CsAu in Fm-3m | PBEsol | cell volume 358.2 Å³ | number of atoms in the cell 8 | volume per atom 44.77 Å³
TiGeO$_4$ in Cmmm | PBEsol | cell volume V 119.1 Å³ | number of atoms in the cell 12 | volume per atom 9.929 Å³
UCuP2 in P4/nmm | PBEsol | unit cell volume 127.2 Å³ | number of formula units Z 2
Cs$_2$SnClI$_5$ in I4mm | PBE | unit cell volume 850.2 Å³ | number of formula units Z 2